According to r²SCAN+rVV10, KAg2SbS4 (I-42m) has a theoretical smallest direct gap including spin–orbit coupling (SOC) of 1.34 eV.